Simulation summary

[r²SCAN with spin–orbit coupling] La4 S1 Se7 (space group P1) (remark: The undoped crystal's own electrons and holes change the coefficient by 10 μV/K or more up to 10¹⁹ per cm³ at 600 K and up to 10¹⁹ at 900 K, and the second set's often at heavier doping and lower temperature too. Those values hang on the gap, and on giving electrons and holes the same relaxation time. r2SCAN usually makes a gap too narrow): zero-doping Seebeck coefficient at 300 K in the third most conductive principal direction = -622 μV K⁻¹, zero-doping Seebeck coefficient at 600 K in the third most conductive principal direction = -391 μV K⁻¹, zero-doping Seebeck coefficient at 900 K in the third most conductive principal direction = -308 μV K⁻¹
[HSE06 with spin–orbit coupling] S6 Sn2 Te1 (space group P-31m): undoped a-axis Seebeck coefficient at 900 K = -362 μV K⁻¹, intrinsic Scc(900 K) = 319 μV K⁻¹
[HSE06 with spin–orbit coupling] As3 Mg2 Sr2 (space group C2/m): intrinsic thermopower along the most conductive direction at 600 K = 234 μV K⁻¹, intrinsic thermopower along the most conductive direction at 900 K = 199 μV K⁻¹, Seebeck coeff. (intrinsic, 2nd most conductive direction, 600 K) = -546 μV K⁻¹, Seebeck coeff. (intrinsic, 2nd most conductive direction, 900 K) = -358 μV K⁻¹, zero-doping Seebeck coefficient at 600 K in the third most conductive principal direction = 76 μV K⁻¹
[r²SCAN with spin–orbit coupling] AgBi3S5 (space group C2/m) (remark: The undoped crystal's own electrons and holes change the coefficient by 10 μV/K or more up to 10¹⁹ per cm³ at 600 K and up to 10²⁰ at 900 K, and the second set's often at heavier doping and lower temperature too. Those values, of which some even have their sign reversed, hang on the gap, and on giving electrons and holes the same relaxation time. r2SCAN usually makes a gap too narrow): undoped Seebeck coefficient at 300 K = -172 μV K⁻¹, undoped Seebeck coefficient at 600 K = -92 μV K⁻¹, undoped Seebeck coefficient at 900 K = -65 μV K⁻¹